Computed values

Calculations on Nb₃InO₉ [P2₁] (gap: own, wavelength: 589, thickness: 500) with r²SCAN+rVV10 with independent particles and r²SCAN+rVV10's gap, at long wavelengths yield an independent-particle refractive index in the long-wavelength limit of 2.40 and a static birefringence Δn (IPA) of 0.021.

With r²SCAN with independent particles and HSE06's gap, at long wavelengths, we obtain for Sn₃Ba₂O₈ [P2₁/m] (gap: HSE06, wavelength: 589, thickness: 500) an independent-particle refractive index in the long-wavelength limit of 1.794 and a static birefringence Δn (IPA) of 0.059.